DFT results

- rock-salt scandium nitride: r²SCAN with spin–orbit coupling (remark: The undoped crystal's own electrons and holes change the coefficient by 10 μV/K or more up to 10¹⁹ per cm³ at 600 K and up to 10²⁰ at 900 K, and the second set's often at heavier doping and lower temperature too. Those values, of which some even have their sign reversed, hang on the gap, and on giving electrons and holes the same relaxation time. r2SCAN usually makes a gap too narrow. HSE06 gives these bands a gap of 0.91 eV) intrinsic S at 300 K -207 μV K⁻¹, intrinsic S at 600 K -113 μV K⁻¹, intrinsic S at 900 K -84 μV K⁻¹
- wurtzite aluminum antimonide (P6₃mc, hexagonal): HSE06 with spin–orbit coupling a-axis Seebeck coefficient αa (undoped, T = 900 K) -340 μV K⁻¹, intrinsic Seebeck coefficient along the c axis at 900 K -215 μV K⁻¹
- MgHgS₂ (magnesium mercury sulfide) (P3m1, trigonal): r²SCAN with spin–orbit coupling (remark: The undoped crystal's own electrons and holes change the coefficient by 10 μV/K or more up to 10¹⁸ per cm³ at 900 K, and the second set's often at heavier doping and lower temperature too. Those values hang on the gap, and on giving electrons and holes the same relaxation time. r2SCAN usually makes a gap too narrow. HSE06 gives these bands a gap of 1.72 eV) intrinsic S at 600 K -707 μV K⁻¹, intrinsic S at 900 K -455 μV K⁻¹
- Mg₂ScNbN₄ (magnesium scandium niobium nitride) (P2/m, monoclinic): r²SCAN with spin–orbit coupling (remark: The undoped crystal's own electrons and holes change the coefficient by 10 μV/K or more up to 10¹⁸ per cm³ at 600 K and up to 10¹⁹ at 900 K, and the second set's often at heavier doping and lower temperature too. Those values, of which some even have their sign reversed, hang on the gap, and on giving electrons and holes the same relaxation time. r2SCAN usually makes a gap too narrow. HSE06 gives these bands a gap of 1.08 eV) intrinsic thermopower along the most conductive direction at 300 K -257 μV K⁻¹, intrinsic thermopower along the most conductive direction at 600 K -231 μV K⁻¹, intrinsic thermopower along the most conductive direction at 900 K -192 μV K⁻¹, undoped Seebeck coefficient along the second-best conducting direction at 300 K -334 μV K⁻¹, undoped Seebeck coefficient along the second-best conducting direction at 600 K -213 μV K⁻¹, undoped Seebeck coefficient along the second-best conducting direction at 900 K -149 μV K⁻¹
- LiBeP (lithium beryllium phosphide) (P4/nmm, tetragonal): HSE06 with spin–orbit coupling a-axis Seebeck coefficient αa (undoped, T = 900 K) -60 μV K⁻¹
- BaCa₂BiAs (barium calcium bismuth arsenide) (P4mm, tetragonal): r²SCAN with spin–orbit coupling a-axis Seebeck coefficient αa (undoped, T = 900 K) -534 μV K⁻¹, intrinsic Seebeck coefficient along the c axis at 900 K -836 μV K⁻¹
- Ba₂P₇Br (P2₁/m, monoclinic): r²SCAN with spin–orbit coupling intrinsic thermopower along the most conductive direction at 900 K 491 μV K⁻¹, undoped Seebeck coefficient along the second-best conducting direction at 900 K -806 μV K⁻¹, Seebeck coefficient S of the undoped material at 900 K along the principal axis of lowest conductivity -1013 μV K⁻¹
- KNdPdO₃ (potassium neodymium palladium oxide) (C2/m, monoclinic): r²SCAN with spin–orbit coupling (remark: The undoped crystal's own electrons and holes change the coefficient by 10 μV/K or more up to 10¹⁸ per cm³ at 600 K and up to 10²⁰ at 900 K, and the second set's often at heavier doping and lower temperature too. Those values, of which some even have their sign reversed, hang on the gap, and on giving electrons and holes the same relaxation time. r2SCAN usually makes a gap too narrow. In the DFT code and without spin-orbit coupling, HSE06 gives these bands a gap of 2.35 eV) intrinsic S at 600 K -552 μV K⁻¹, intrinsic S at 900 K -394 μV K⁻¹
- Dy₂B₄C (Immm, orthorhombic): r²SCAN with spin–orbit coupling (remark: The undoped crystal's own electrons and holes change the coefficient by 10 μV/K or more up to 10²¹ per cm³ at 300 K, up to 10²¹ at 600 K and up to 10²¹ at 900 K, and the second set's often at heavier doping and lower temperature too. Those values, of which some even have their sign reversed, hang on the overlap, and on giving electrons and holes the same relaxation time. r2SCAN can close a real gap) a-axis Seebeck coefficient αa (undoped, T = 300 K) -5 μV K⁻¹, a-axis Seebeck coefficient αa (undoped, T = 600 K) -8 μV K⁻¹, a-axis Seebeck coefficient αa (undoped, T = 900 K) -9 μV K⁻¹, Seebeck coefficient along b at zero doping and T = 300 K 0 μV K⁻¹, Seebeck coefficient along b at zero doping and T = 600 K -1 μV K⁻¹, Seebeck coefficient along b at zero doping and T = 900 K -1 μV K⁻¹
- Ga₅AgSe₄S₄ (P4̄2m, tetragonal): HSE06 with spin–orbit coupling a-axis Seebeck coefficient αa (undoped, T = 900 K) -296 μV K⁻¹, intrinsic Seebeck coefficient along the c axis at 900 K -899 μV K⁻¹
- GaInCuAgTe₄ (I4̄, tetragonal): r²SCAN with spin–orbit coupling (remark: The undoped crystal's own electrons and holes change the coefficient by 10 μV/K or more up to 10¹⁸ per cm³ at 600 K and up to 10¹⁹ at 900 K, and the second set's often at heavier doping and lower temperature too. Those values, of which some even have their sign reversed, hang on the gap, and on giving electrons and holes the same relaxation time. r2SCAN usually makes a gap too narrow. HSE06 gives these bands a gap of 0.90 eV) a-axis Seebeck coefficient αa (undoped, T = 300 K) -548 μV K⁻¹, a-axis Seebeck coefficient αa (undoped, T = 600 K) -264 μV K⁻¹, a-axis Seebeck coefficient αa (undoped, T = 900 K) -181 μV K⁻¹, intrinsic Seebeck coefficient along the c axis at 300 K -501 μV K⁻¹, intrinsic Seebeck coefficient along the c axis at 600 K -251 μV K⁻¹, intrinsic Seebeck coefficient along the c axis at 900 K -149 μV K⁻¹
- SrZn₂N₂ (strontium zinc nitride) (P3̄m1, trigonal): r²SCAN with spin–orbit coupling (remark: The undoped crystal's own electrons and holes change the coefficient by 10 μV/K or more up to 10¹⁸ per cm³ at 900 K, and the second set's often at heavier doping and lower temperature too. Those values hang on the gap, and on giving electrons and holes the same relaxation time. r2SCAN usually makes a gap too narrow. HSE06 gives these bands a gap of 1.65 eV) a-axis Seebeck coefficient αa (undoped, T = 600 K) -514 μV K⁻¹, a-axis Seebeck coefficient αa (undoped, T = 900 K) -334 μV K⁻¹, intrinsic Seebeck coefficient along the c axis at 600 K -619 μV K⁻¹, intrinsic Seebeck coefficient along the c axis at 900 K -400 μV K⁻¹
- Ga₂Cu₂Te₃S (C2, monoclinic): r²SCAN with spin–orbit coupling (remark: The undoped crystal's own electrons and holes change the coefficient by 10 μV/K or more up to 10¹⁸ per cm³ at 900 K, and the second set's often at heavier doping and lower temperature too. Those values hang on the gap, and on giving electrons and holes the same relaxation time. r2SCAN usually makes a gap too narrow. HSE06 gives these bands a gap of 1.36 eV) intrinsic S at 600 K -372 μV K⁻¹, intrinsic S at 900 K -239 μV K⁻¹
- In2SeS (R3m): HSE06 with spin–orbit coupling intrinsic S at 300 K -56 μV K⁻¹, intrinsic S at 600 K -54 μV K⁻¹, intrinsic S at 900 K -67 μV K⁻¹
- Bi₃InO₇ (bismuth indium oxide) (C222₁, orthorhombic): r²SCAN with spin–orbit coupling (remark: The undoped crystal's own electrons and holes change the coefficient by 10 μV/K or more up to 10¹⁹ per cm³ at 300 K, up to 10²⁰ at 600 K and up to 10²¹ at 900 K, and the second set's often at heavier doping and lower temperature too. Those values, of which some even have their sign reversed, hang on the gap, and on giving electrons and holes the same relaxation time. r2SCAN usually makes a gap too narrow. HSE06 gives these bands a gap of 0.39 eV) intrinsic Seebeck coefficient along the c axis at 300 K 66 μV K⁻¹, intrinsic Seebeck coefficient along the c axis at 600 K 113 μV K⁻¹, intrinsic Seebeck coefficient along the c axis at 900 K 120 μV K⁻¹
- LuAgSi (P-62m): r²SCAN with spin–orbit coupling (remark: The undoped crystal's own electrons and holes change the coefficient by 10 μV/K or more up to 10²¹ per cm³ at 300 K, up to 10²¹ at 600 K and up to 10²¹ at 900 K, and the second set's often at heavier doping and lower temperature too. Those values, of which some even have their sign reversed, hang on the overlap, and on giving electrons and holes the same relaxation time. r2SCAN can close a real gap. HSE06 gives these bands no gap) a-axis Seebeck coefficient αa (undoped, T = 300 K) -5 μV K⁻¹, a-axis Seebeck coefficient αa (undoped, T = 600 K) 5 μV K⁻¹, a-axis Seebeck coefficient αa (undoped, T = 900 K) 18 μV K⁻¹, intrinsic Seebeck coefficient along the c axis at 300 K -18 μV K⁻¹, intrinsic Seebeck coefficient along the c axis at 600 K -22 μV K⁻¹, intrinsic Seebeck coefficient along the c axis at 900 K -17 μV K⁻¹
- 6R-calcium disilicide: r²SCAN with spin–orbit coupling (remark: The undoped crystal's own electrons and holes change the coefficient by 10 μV/K or more up to 10²¹ per cm³ at 300 K, up to 10²¹ at 600 K and up to 10²¹ at 900 K, and the second set's often at heavier doping and lower temperature too. Those values, of which some even have their sign reversed, hang on the overlap, and on giving electrons and holes the same relaxation time. r2SCAN can close a real gap. HSE06 gives these bands no gap) a-axis Seebeck coefficient αa (undoped, T = 300 K) -17 μV K⁻¹, a-axis Seebeck coefficient αa (undoped, T = 600 K) -32 μV K⁻¹, a-axis Seebeck coefficient αa (undoped, T = 900 K) -44 μV K⁻¹, intrinsic Seebeck coefficient along the c axis at 900 K 25 μV K⁻¹
- Ca₄SnS₅ (calcium tin sulfide) (I4, tetragonal): r²SCAN with spin–orbit coupling intrinsic S at 900 K 105 μV K⁻¹
- In₆Se₇ (indium selenide) (P2₁/m, monoclinic): r²SCAN with spin–orbit coupling (remark: The undoped crystal's own electrons and holes change the coefficient by 10 μV/K or more up to 10¹⁹ per cm³ at 300 K, up to 10¹⁹ at 600 K and up to 10²⁰ at 900 K, and the second set's often at heavier doping and lower temperature too. Those values, of which some even have their sign reversed, hang on the gap, and on giving electrons and holes the same relaxation time. r2SCAN usually makes a gap too narrow. HSE06 gives these bands a gap of 0.30 eV) intrinsic thermopower along the most conductive direction at 300 K 67 μV K⁻¹, intrinsic thermopower along the most conductive direction at 600 K 37 μV K⁻¹, intrinsic thermopower along the most conductive direction at 900 K -76 μV K⁻¹, undoped Seebeck coefficient along the second-best conducting direction at 300 K -69 μV K⁻¹, undoped Seebeck coefficient along the second-best conducting direction at 600 K -70 μV K⁻¹
- Sr₅Bi₂O₂ (strontium bismuth oxide) (P4/mmm, tetragonal): r²SCAN with spin–orbit coupling (remark: The undoped crystal's own electrons and holes change the coefficient by 10 μV/K or more up to 10¹⁸ per cm³ at 600 K and up to 10¹⁹ at 900 K, and the second set's often at heavier doping and lower temperature too. Those values hang on the gap, and on giving electrons and holes the same relaxation time. r2SCAN usually makes a gap too narrow. HSE06 gives these bands a gap of 0.63 eV) intrinsic S at 300 K 28 μV K⁻¹, intrinsic S at 600 K -3 μV K⁻¹, intrinsic S at 900 K -13 μV K⁻¹
- BiCuSnS4 (Imma): r²SCAN with spin–orbit coupling (remark: The undoped crystal's own electrons and holes change the coefficient by 10 μV/K or more up to 10²⁰ per cm³ at 300 K, up to 10²⁰ at 600 K and up to 10²¹ at 900 K, and the second set's often at heavier doping and lower temperature too. Those values, of which some even have their sign reversed, hang on the overlap, and on giving electrons and holes the same relaxation time. r2SCAN can close a real gap. HSE06 gives these bands a gap of 0.29 eV) intrinsic Seebeck coefficient along the c axis at 300 K 7 μV K⁻¹, intrinsic Seebeck coefficient along the c axis at 600 K -49 μV K⁻¹, intrinsic Seebeck coefficient along the c axis at 900 K -70 μV K⁻¹
- PdPt₃Se₈ (palladium platinum selenide) (R3̄m, rhombohedral): r²SCAN with spin–orbit coupling (remark: The undoped crystal's own electrons and holes change the coefficient by 10 μV/K or more up to 10²⁰ per cm³ at 300 K, up to 10²⁰ at 600 K and up to 10²¹ at 900 K, and the second set's often at heavier doping and lower temperature too. Those values, of which some even have their sign reversed, hang on the overlap, and on giving electrons and holes the same relaxation time. r2SCAN can close a real gap. HSE06 gives these bands a gap of 0.06 eV) intrinsic S at 300 K -23 μV K⁻¹, intrinsic S at 600 K -33 μV K⁻¹, intrinsic S at 900 K -35 μV K⁻¹
- Bi₂AsS₂ (C2/m, monoclinic): r²SCAN with spin–orbit coupling (remark: The undoped crystal's own electrons and holes change the coefficient by 10 μV/K or more up to 10¹⁹ per cm³ at 300 K, up to 10¹⁹ at 600 K and up to 10²⁰ at 900 K, and the second set's often at heavier doping and lower temperature too. Those values, of which some even have their sign reversed, hang on the gap, and on giving electrons and holes the same relaxation time. r2SCAN usually makes a gap too narrow. HSE06 gives these bands a gap of 0.12 eV) Seebeck coefficient S of the undoped material at 300 K along the principal axis of lowest conductivity 17 μV K⁻¹, Seebeck coefficient S of the undoped material at 600 K along the principal axis of lowest conductivity -9 μV K⁻¹, Seebeck coefficient S of the undoped material at 900 K along the principal axis of lowest conductivity -24 μV K⁻¹
- Ca₂RhTaO₆ (calcium rhodium tantalum oxide) (P2₁/c, monoclinic): r²SCAN with spin–orbit coupling (remark: The undoped crystal's own electrons and holes change the coefficient by 10 μV/K or more up to 10¹⁸ per cm³ at 900 K, and the second set's often at heavier doping and lower temperature too. Those values hang on the gap, and on giving electrons and holes the same relaxation time. r2SCAN usually makes a gap too narrow. HSE06 gives these bands a gap of 2.93 eV; The holes are so heavy that they may hop rather than move in bands, which the calculation assumes) intrinsic thermopower along the most conductive direction at 900 K -784 μV K⁻¹, undoped Seebeck coefficient along the second-best conducting direction at 900 K -793 μV K⁻¹, Seebeck coefficient S of the undoped material at 900 K along the principal axis of lowest conductivity -814 μV K⁻¹
- Pt2Si (P-62m): HSE06 with spin–orbit coupling a-axis Seebeck coefficient αa (undoped, T = 300 K) 4 μV K⁻¹, a-axis Seebeck coefficient αa (undoped, T = 600 K) 8 μV K⁻¹, a-axis Seebeck coefficient αa (undoped, T = 900 K) 10 μV K⁻¹, intrinsic Seebeck coefficient along the c axis at 300 K 12 μV K⁻¹, intrinsic Seebeck coefficient along the c axis at 600 K 25 μV K⁻¹, intrinsic Seebeck coefficient along the c axis at 900 K 35 μV K⁻¹
- ErAlGe (erbium aluminum germanide) (Cmcm, orthorhombic): r²SCAN with spin–orbit coupling (remark: The undoped crystal's own electrons and holes change the coefficient by 10 μV/K or more up to 10²¹ per cm³ at 300 K, up to 10²¹ at 600 K and up to 10²¹ at 900 K, and the second set's often at heavier doping and lower temperature too. Those values hang on the overlap, and on giving electrons and holes the same relaxation time. r2SCAN can close a real gap) a-axis Seebeck coefficient αa (undoped, T = 300 K) 13 μV K⁻¹, a-axis Seebeck coefficient αa (undoped, T = 600 K) 21 μV K⁻¹, a-axis Seebeck coefficient αa (undoped, T = 900 K) 26 μV K⁻¹, Seebeck coefficient along b at zero doping and T = 300 K 6 μV K⁻¹, Seebeck coefficient along b at zero doping and T = 600 K 11 μV K⁻¹, Seebeck coefficient along b at zero doping and T = 900 K 15 μV K⁻¹
- Rh2S3 (Pbcn): r²SCAN with spin–orbit coupling (remark: The undoped crystal's own electrons and holes change the coefficient by 10 μV/K or more up to 10¹⁹ per cm³ at 600 K and up to 10²⁰ at 900 K, and the second set's often at heavier doping and lower temperature too. Those values hang on the gap, and on giving electrons and holes the same relaxation time. r2SCAN usually makes a gap too narrow) intrinsic S at 300 K 181 μV K⁻¹, intrinsic S at 600 K 67 μV K⁻¹
- ZrBa₂Se₂S₂ (I4/mmm, tetragonal): HSE06 with spin–orbit coupling a-axis Seebeck coefficient αa (undoped, T = 600 K) -742 μV K⁻¹, a-axis Seebeck coefficient αa (undoped, T = 900 K) -522 μV K⁻¹, intrinsic Seebeck coefficient along the c axis at 600 K 1137 μV K⁻¹, intrinsic Seebeck coefficient along the c axis at 900 K 857 μV K⁻¹
- scheelite-type silver periodate: r²SCAN with spin–orbit coupling (remark: The undoped crystal's own electrons and holes change the coefficient by 10 μV/K or more up to 10¹⁸ per cm³ at 300 K, up to 10²⁰ at 600 K and up to 10²¹ at 900 K, and the second set's often at heavier doping and lower temperature too. Those values, of which some even have their sign reversed, hang on the gap, and on giving electrons and holes the same relaxation time. r2SCAN usually makes a gap too narrow. HSE06 gives these bands a gap of 1.62 eV; The holes are so heavy that they may hop rather than move in bands, which the calculation assumes) intrinsic S at 300 K -552 μV K⁻¹, intrinsic S at 600 K -295 μV K⁻¹, intrinsic S at 900 K -215 μV K⁻¹
- CdZnTe₂ (cadmium zinc telluride) (Cm, monoclinic): r²SCAN with spin–orbit coupling intrinsic S at 600 K -675 μV K⁻¹, intrinsic S at 900 K -435 μV K⁻¹
- Li₃RhH₄ (lithium rhodium hydride) (Cmcm, orthorhombic): r²SCAN with spin–orbit coupling (remark: The undoped crystal's own electrons and holes change the coefficient by 10 μV/K or more up to 10¹⁹ per cm³ at 600 K and up to 10²⁰ at 900 K, and the second set's often at heavier doping and lower temperature too. Those values, of which some even have their sign reversed, hang on the gap, and on giving electrons and holes the same relaxation time. r2SCAN usually makes a gap too narrow. HSE06 gives these bands a gap of 1.00 eV) intrinsic Seebeck coefficient along the c axis at 300 K -742 μV K⁻¹, intrinsic Seebeck coefficient along the c axis at 600 K -400 μV K⁻¹, intrinsic Seebeck coefficient along the c axis at 900 K -316 μV K⁻¹